Computed values

r2SCAN+rVV10 predicts that SnO2-In2O3-ZnO-WO3 glass (19.9 mol% ZnO, 17 mol% In2O3 and 11.7 mol% WO3, balance SnO2) (remark: a learned potential made the glass) has a k_min(300 K) in the Cahill-Pohl model of 0.87 W/(m K), a glass-limit thermal conductivity from Cahill's formula for T ≫ ΘD of 0.96 W/(m K), a longitudinal sound velocity of 4.64 km s⁻¹ and a shear wave velocity of 2.44 km s⁻¹.
r2SCAN+rVV10 predicts that Al2O3-Y2O3-SiO2-B2O3 glass (29.1 mol% SiO2, 20.5 mol% Y2O3 and 4.3 mol% B2O3, balance Al2O3) (remark: a learned potential made the glass) has a k_min(300 K) in the Cahill-Pohl model of 1.2 W/(m K), a glass-limit thermal conductivity from Cahill's formula for T ≫ ΘD of 1.4 W/(m K), a longitudinal sound velocity of 6.54 km s⁻¹ and a shear wave velocity of 3.54 km s⁻¹.
r2SCAN+rVV10 gives ZrO2/La2O3-doped HfO2 glass (10.4 mol% ZrO2 and 4.2 mol% La2O3) (remark: a learned potential made the glass) a k_min(300 K) in the Cahill-Pohl model of 0.91 W/(m K), a glass-limit thermal conductivity from Cahill's formula for T ≫ ΘD of 1.0 W/(m K), a longitudinal sound velocity of 4.82 km s⁻¹ and a shear wave velocity of 2.48 km s⁻¹.
r2SCAN+rVV10 gives Se39Te37As24 glass (remark: a learned potential made the glass; its conductivities tend to be high) a k_min(300 K) in the Cahill-Pohl model of 0.24 W/(m K), a glass-limit thermal conductivity from Cahill's formula for T ≫ ΘD of 0.24 W/(m K), a longitudinal sound velocity of 2.10 km s⁻¹ and a shear wave velocity of 1.12 km s⁻¹.
r2SCAN+rVV10 gives C0.73H0.27 glass (density 2.692 g/cm³) (remark: a learned potential made the glass; the glass is under strong stress) a k_min(300 K) in the Cahill-Pohl model of 2.0 W/(m K), a glass-limit thermal conductivity from Cahill's formula for T ≫ ΘD of 5.7 W/(m K), a longitudinal sound velocity of 14.5 km s⁻¹ and a shear wave velocity of 8.73 km s⁻¹.
r2SCAN+rVV10 predicts that amorphous Ge14Se48Te38 (remark: a learned potential made the glass; its conductivities tend to be high) has a k_min(300 K) in the Cahill-Pohl model of 0.24 W/(m K), a glass-limit thermal conductivity from Cahill's formula for T ≫ ΘD of 0.24 W/(m K), a longitudinal sound velocity of 2.14 km s⁻¹ and a shear wave velocity of 1.16 km s⁻¹.
r2SCAN+rVV10 predicts that Se63Ge18Sn13Sb6 glass (remark: a learned potential made the glass; its conductivities tend to be high) has a k_min(300 K) in the Cahill-Pohl model of 0.28 W/(m K), a glass-limit thermal conductivity from Cahill's formula for T ≫ ΘD of 0.28 W/(m K), a longitudinal sound velocity of 2.31 km s⁻¹ and a shear wave velocity of 1.27 km s⁻¹.
r2SCAN+rVV10 gives Se94In6 glass (remark: a learned potential made the glass; its conductivities tend to be high) a k_min(300 K) in the Cahill-Pohl model of 0.24 W/(m K), a glass-limit thermal conductivity from Cahill's formula for T ≫ ΘD of 0.24 W/(m K), a longitudinal sound velocity of 2.07 km s⁻¹ and a shear wave velocity of 1.09 km s⁻¹.
r2SCAN+rVV10 predicts that As43Te32Se25 glass (remark: a learned potential made the glass; its conductivities tend to be high) has a k_min(300 K) in the Cahill-Pohl model of 0.25 W/(m K), a glass-limit thermal conductivity from Cahill's formula for T ≫ ΘD of 0.26 W/(m K), a longitudinal sound velocity of 2.19 km s⁻¹ and a shear wave velocity of 1.16 km s⁻¹.
r2SCAN+rVV10 gives Al0.85Sc0.15OxNy glass (N/(N+O) = 0.13) (remark: a learned potential made the glass) a k_min(300 K) in the Cahill-Pohl model of 1.4 W/(m K), a glass-limit thermal conductivity from Cahill's formula for T ≫ ΘD of 1.8 W/(m K), a longitudinal sound velocity of 7.79 km s⁻¹ and a shear wave velocity of 4.26 km s⁻¹.
r2SCAN+rVV10 gives TiO2-Ta2O5-Sc2O3-ZrO2 glass (13.8 mol% Ta2O5, 6 mol% Sc2O3 and 6 mol% ZrO2, balance TiO2) (remark: a learned potential made the glass) a k_min(300 K) in the Cahill-Pohl model of 1.1 W/(m K), a glass-limit thermal conductivity from Cahill's formula for T ≫ ΘD of 1.2 W/(m K), a longitudinal sound velocity of 5.50 km s⁻¹ and a shear wave velocity of 2.98 km s⁻¹.
r2SCAN+rVV10 predicts that amorphous Si85P15 oxide (remark: a learned potential made the glass; the cells have voids) has a k_min(300 K) in the Cahill-Pohl model of 1.0 W/(m K), a glass-limit thermal conductivity from Cahill's formula for T ≫ ΘD of 1.2 W/(m K), a longitudinal sound velocity of 5.62 km s⁻¹ and a shear wave velocity of 3.44 km s⁻¹.
r2SCAN+rVV10 predicts that HfO2-BaO glass (35 mol% BaO, balance HfO2) (remark: a learned potential made the glass) has a k_min(300 K) in the Cahill-Pohl model of 0.69 W/(m K), a glass-limit thermal conductivity from Cahill's formula for T ≫ ΘD of 0.73 W/(m K), a longitudinal sound velocity of 3.99 km s⁻¹ and a shear wave velocity of 2.07 km s⁻¹.
r2SCAN+rVV10 gives amorphous Sb5Se48Te47 (remark: a learned potential made the glass; its conductivities tend to be high) a k_min(300 K) in the Cahill-Pohl model of 0.23 W/(m K), a glass-limit thermal conductivity from Cahill's formula for T ≫ ΘD of 0.24 W/(m K), a longitudinal sound velocity of 2.13 km s⁻¹ and a shear wave velocity of 1.14 km s⁻¹.
r2SCAN+rVV10 gives Sn0.43In0.33Ga0.24O1.715 glass (remark: a learned potential made the glass) a k_min(300 K) in the Cahill-Pohl model of 0.97 W/(m K), a glass-limit thermal conductivity from Cahill's formula for T ≫ ΘD of 1.1 W/(m K), a longitudinal sound velocity of 5.27 km s⁻¹ and a shear wave velocity of 2.73 km s⁻¹.
r2SCAN+rVV10 predicts that amorphous Ge84Al16 oxide (remark: a learned potential made the glass) has a k_min(300 K) in the Cahill-Pohl model of 0.76 W/(m K), a glass-limit thermal conductivity from Cahill's formula for T ≫ ΘD of 0.82 W/(m K), a longitudinal sound velocity of 4.15 km s⁻¹ and a shear wave velocity of 2.41 km s⁻¹.
r2SCAN+rVV10 predicts that Sn0.59In0.41O1.795 glass (remark: a learned potential made the glass) has a k_min(300 K) in the Cahill-Pohl model of 0.93 W/(m K), a glass-limit thermal conductivity from Cahill's formula for T ≫ ΘD of 1.0 W/(m K), a longitudinal sound velocity of 5.10 km s⁻¹ and a shear wave velocity of 2.61 km s⁻¹.
r2SCAN+rVV10 predicts that Si0.69Al0.31OxNy glass (N/(N+O) = 0.5) (remark: a learned potential made the glass) has a k_min(300 K) in the Cahill-Pohl model of 1.5 W/(m K), a glass-limit thermal conductivity from Cahill's formula for T ≫ ΘD of 2.0 W/(m K), a longitudinal sound velocity of 8.63 km s⁻¹ and a shear wave velocity of 4.91 km s⁻¹.
r2SCAN+rVV10 gives Al2O3-HfO2 glass (48.5 mol% HfO2, balance Al2O3) (remark: a learned potential made the glass) a k_min(300 K) in the Cahill-Pohl model of 1.2 W/(m K), a glass-limit thermal conductivity from Cahill's formula for T ≫ ΘD of 1.4 W/(m K), a longitudinal sound velocity of 6.11 km s⁻¹ and a shear wave velocity of 3.28 km s⁻¹.
r2SCAN+rVV10 predicts that amorphous Si63Ge26Nb11 oxide (remark: a learned potential made the glass) has a k_min(300 K) in the Cahill-Pohl model of 0.86 W/(m K), a glass-limit thermal conductivity from Cahill's formula for T ≫ ΘD of 0.95 W/(m K), a longitudinal sound velocity of 4.74 km s⁻¹ and a shear wave velocity of 2.88 km s⁻¹.
r2SCAN+rVV10 gives Ge38Te35Si27 glass (remark: a learned potential made the glass; its conductivities tend to be high) a k_min(300 K) in the Cahill-Pohl model of 0.41 W/(m K), a glass-limit thermal conductivity from Cahill's formula for T ≫ ΘD of 0.43 W/(m K), a longitudinal sound velocity of 3.29 km s⁻¹ and a shear wave velocity of 1.91 km s⁻¹.
r2SCAN+rVV10 gives C0.63H0.2Si0.1N0.07 glass (density 2.733 g/cm³) (remark: a learned potential made the glass; the glass is under strong stress) a k_min(300 K) in the Cahill-Pohl model of 1.9 W/(m K), a glass-limit thermal conductivity from Cahill's formula for T ≫ ΘD of 4.0 W/(m K), a longitudinal sound velocity of 12.2 km s⁻¹ and a shear wave velocity of 7.01 km s⁻¹.
r2SCAN+rVV10 gives ZrO2-Al2O3-HfO2-Y2O3 glass (19.6 mol% Al2O3, 13.9 mol% HfO2 and 7 mol% Y2O3, balance ZrO2) (remark: a learned potential made the glass) a k_min(300 K) in the Cahill-Pohl model of 1.1 W/(m K), a glass-limit thermal conductivity from Cahill's formula for T ≫ ΘD of 1.3 W/(m K), a longitudinal sound velocity of 5.98 km s⁻¹ and a shear wave velocity of 3.17 km s⁻¹.
r2SCAN+rVV10 predicts that amorphous Si38Zr36La26 oxide (remark: a learned potential made the glass) has a k_min(300 K) in the Cahill-Pohl model of 0.94 W/(m K), a glass-limit thermal conductivity from Cahill's formula for T ≫ ΘD of 1.1 W/(m K), a longitudinal sound velocity of 5.31 km s⁻¹ and a shear wave velocity of 2.78 km s⁻¹.
r2SCAN+rVV10 predicts that TiO2-Al2O3-Nb2O5 glass (20.5 mol% Al2O3 and 11.9 mol% Nb2O5, balance TiO2) (remark: a learned potential made the glass) has a k_min(300 K) in the Cahill-Pohl model of 1.2 W/(m K), a glass-limit thermal conductivity from Cahill's formula for T ≫ ΘD of 1.5 W/(m K), a longitudinal sound velocity of 6.64 km s⁻¹ and a shear wave velocity of 3.53 km s⁻¹.
r2SCAN+rVV10 predicts that amorphous H40N30B20Si10 at 2.261 g/cm³ (remark: a learned potential made the glass) has a k_min(300 K) in the Cahill-Pohl model of 1.8 W/(m K), a glass-limit thermal conductivity from Cahill's formula for T ≫ ΘD of 2.9 W/(m K), a longitudinal sound velocity of 9.23 km s⁻¹ and a shear wave velocity of 5.00 km s⁻¹.
r2SCAN+rVV10 predicts that amorphous As8Te84Se8 (remark: a learned potential made the glass; its conductivities tend to be high) has a k_min(300 K) in the Cahill-Pohl model of 0.23 W/(m K), a glass-limit thermal conductivity from Cahill's formula for T ≫ ΘD of 0.23 W/(m K), a longitudinal sound velocity of 2.16 km s⁻¹ and a shear wave velocity of 1.15 km s⁻¹.
r2SCAN+rVV10 gives ZnO-SiO2 glass (30 mol% SiO2, balance ZnO) (remark: a learned potential made the glass) a k_min(300 K) in the Cahill-Pohl model of 0.97 W/(m K), a glass-limit thermal conductivity from Cahill's formula for T ≫ ΘD of 1.1 W/(m K), a longitudinal sound velocity of 5.18 km s⁻¹ and a shear wave velocity of 2.67 km s⁻¹.
r2SCAN+rVV10 predicts that TiO2-Ta2O5-SiO2-BaO glass (25 mol% Ta2O5, 13.7 mol% SiO2 and 8.8 mol% BaO, balance TiO2) (remark: a learned potential made the glass) has a k_min(300 K) in the Cahill-Pohl model of 0.90 W/(m K), a glass-limit thermal conductivity from Cahill's formula for T ≫ ΘD of 1.0 W/(m K), a longitudinal sound velocity of 4.73 km s⁻¹ and a shear wave velocity of 2.64 km s⁻¹.
r2SCAN+rVV10 predicts that amorphous C53Si47 at 2.406 g/cm³ (remark: a learned potential made the glass; the glass is under strong stress) has a k_min(300 K) in the Cahill-Pohl model of 1.5 W/(m K), a glass-limit thermal conductivity from Cahill's formula for T ≫ ΘD of 2.1 W/(m K), a longitudinal sound velocity of 9.52 km s⁻¹ and a shear wave velocity of 6.14 km s⁻¹.
r2SCAN+rVV10 gives amorphous Si73C27 at 2.223 g/cm³ (remark: a learned potential made the glass) a k_min(300 K) in the Cahill-Pohl model of 1.2 W/(m K), a glass-limit thermal conductivity from Cahill's formula for T ≫ ΘD of 1.4 W/(m K), a longitudinal sound velocity of 7.70 km s⁻¹ and a shear wave velocity of 4.91 km s⁻¹.
r2SCAN+rVV10 predicts that Se55Ge45 glass (remark: a learned potential made the glass; its conductivities tend to be high) has a k_min(300 K) in the Cahill-Pohl model of 0.33 W/(m K), a glass-limit thermal conductivity from Cahill's formula for T ≫ ΘD of 0.34 W/(m K), a longitudinal sound velocity of 2.64 km s⁻¹ and a shear wave velocity of 1.44 km s⁻¹.